Simulation summary

With LDA, we obtain for cubic Sc$_3$TlB (space group Pm$\bar{3}$m) a modulus of rigidity (G) of 58 GPa and a Young's modulus of 144 GPa. Calculations on the interchange of one Cr atom and one Ti atom in orthorhombic AgCrTiS$_4$ (space group I2$_1$2$_1$2$_1$) (charge: 0) with r²SCAN yield an energy required to interchange two atoms on nearby lattice sites of -0.01 eV.